* AgAuF4(100) [I4/mcm] grown on InN(10-10) [P6_3mc]: r²SCAN+rVV10 with HSE06 band edges band offset VBM(AgAuF4) − VBM(InN) -1.03 eV, band offset CBM(AgAuF4) − CBM(InN) 0.59 eV
* C30H24CuN6O10S2 [P-1, no. 2]: r²SCAN+rVV10 valence band effective density of states Nv at 300 K 6.1e+20 cm^-3, VB1–VB2 splitting in the spin channel of the VBM 0.07 eV, magnitude of the VBM offset between spin channels 0.02 eV
* MnIr5 [Cm]: r2SCAN meta-GGA elastic stiffness C44 159 GPa, elastic stiffness C55 139 GPa, elastic stiffness C66 125 GPa, elastic stiffness C15 -36.9 GPa, elastic stiffness C25 -1.8 GPa, elastic stiffness C35 33.5 GPa
* Nb3Si5As [C2]: r2SCAN meta-GGA D(E) averaged from about 0.2 eV below to about 0.2 eV above EF 0.282 states/eV per atom
* I-copper tungsten sulfide [I-42m, no. 121], W_{i} defect, at the allowed chemical potentials that minimize its formation energy: r²SCAN+rVV10 with HSE06 band edges formation energy E_f of the defect with charge 0 for a Fermi level at the top of the valence band 5.72 eV, formation energy E_f of the defect with charge -1 for a Fermi level at the top of the valence band 7.34 eV
* K3BAs2 [C2/c, no. 15], K_{i} defect, at the allowed chemical potentials that minimize its formation energy: r²SCAN+rVV10 with HSE06 band edges formation energy E_f of the defect with charge +1 for a Fermi level at the top of the valence band -0.26 eV, formation energy E_f of the defect with charge 0 for a Fermi level at the top of the valence band 1.71 eV
* AcCa2TlTe4 [P2/m, no. 10]: r²SCAN+rVV10 mean Bader charge on thallium atoms 0.42 e, mean Bader charge on calcium atoms 1.48 e, mean Bader charge on actinium atoms 1.92 e, mean Bader charge on tellurium atoms -1.32 e
* Al2Cu2TeS3 [C2, no. 5], V_{S} defect, 4c lattice site at (0.25, 0.28, 0.74) in reduced coordinates: r²SCAN with HSE06 band edges (remark: further charges may be stable) E(0/2+) - E_VBM 0.66 eV, E_CBM - E(0/2+) 1.72 eV, acceptor ionization energy (-/0) 1.79 eV, E_CBM - E(-/0) 0.59 eV